First-principles data

Q: What does DFT (r2SCAN) give for Hf2ZrPd4Sb4 (space group I-42m) (at 600 K)?
A: The lattice thermal conductivity along the a axis within a single 100 nm grain is 2.4 W/(m K), the κL along b in a single 100 nm grain is 2.4 W/(m K) and the intragranular κ_lat along the c axis (grain size 100 nm) is 2.0 W/(m K).

Q: What does r²SCAN+rVV10 give for Sr3CaTe4 (space group Cmmm) (at 300 K)?
A: The lattice thermal conductivity along the a axis within a single 100 nm grain is 4.5 W/(m K), the κL along b in a single 100 nm grain is 4.2 W/(m K) and the intragranular κ_lat along the c axis (grain size 100 nm) is 4.8 W/(m K).

Task: estimate the DFT (r2SCAN) result for CaPdSeO6 (space group P312, No. 149) (calculated at 300 K).
Answer: lattice thermal conductivity along the a axis within a single 100 nm grain 12 W/(m K), κL along b in a single 100 nm grain 12 W/(m K) and intragranular κ_lat along the c axis (grain size 100 nm) 4.0 W/(m K)

Task: estimate the DFT (r2SCAN) result for CrBe2 (space group P63/mmc) (at 600 K).
Answer: lattice thermal conductivity along the a axis within a single 100 nm grain 11 W/(m K), κL along b in a single 100 nm grain 11 W/(m K) and intragranular κ_lat along the c axis (grain size 100 nm) 14 W/(m K)

Task: estimate the r²SCAN+rVV10 result for MgInAlTe4 (space group I-4, No. 82) (calculated at 600 K).
Answer: lattice thermal conductivity along the a axis within a single 100 nm grain 1.1 W/(m K), κL along b in a single 100 nm grain 1.1 W/(m K) and intragranular κ_lat along the c axis (grain size 100 nm) 1.2 W/(m K)

Task: estimate the DFT (r2SCAN) result for Mg2MnN2 (space group C2/m, No. 12) (calculated at 600 K).
Answer: lattice thermal conductivity along the a axis within a single 100 nm grain 4.3 W/(m K), κL along b in a single 100 nm grain 4.9 W/(m K) and intragranular κ_lat along the c axis (grain size 100 nm) 3.3 W/(m K)

Q: What does DFT (r2SCAN) give for barium zinc diphosphate (space group P-1, No. 2) (calculated at 600 K)?
A: The lattice thermal conductivity along the a axis within a single 100 nm grain is 1.2 W/(m K), the κL along b in a single 100 nm grain is 0.69 W/(m K) and the intragranular κ_lat along the c axis (grain size 100 nm) is 0.99 W/(m K).

Task: estimate the r²SCAN+rVV10 result for CuAlP2Se6 (space group R3, No. 146) (calculated at 300 K).
Answer: lattice thermal conductivity along the a axis within a single 100 nm grain 1.9 W/(m K), κL along b in a single 100 nm grain 1.9 W/(m K) and intragranular κ_lat along the c axis (grain size 100 nm) 0.44 W/(m K)

Task: estimate the DFT (r2SCAN) result for Mg3Ti2O7 (space group Cmc21, No. 36) (calculated at 600 K).
Answer: lattice thermal conductivity along the a axis within a single 100 nm grain 2.3 W/(m K), κL along b in a single 100 nm grain 2.7 W/(m K) and intragranular κ_lat along the c axis (grain size 100 nm) 2.4 W/(m K)

Task: estimate the DFT (r2SCAN) result for Cu2ZnSiTe3S (space group Cm) (at 300 K).
Answer: lattice thermal conductivity along the a axis within a single 100 nm grain 3.1 W/(m K), κL along b in a single 100 nm grain 3.0 W/(m K) and intragranular κ_lat along the c axis (grain size 100 nm) 2.7 W/(m K)

Q: What does r²SCAN+U give for MnZr4(PO4)6 (space group R-3, No. 148) (calculated at 300 K)?
A: The lattice thermal conductivity along the a axis within a single 100 nm grain is 1.5 W/(m K), the κL along b in a single 100 nm grain is 1.5 W/(m K) and the intragranular κ_lat along the c axis (grain size 100 nm) is 1.1 W/(m K).

Q: What does r²SCAN+U give for 4H-Ba0.5Sr0.5MnO3 (calculated at 600 K)?
A: The lattice thermal conductivity along the a axis within a single 100 nm grain is 2.1 W/(m K), the κL along b in a single 100 nm grain is 2.1 W/(m K) and the intragranular κ_lat along the c axis (grain size 100 nm) is 2.6 W/(m K).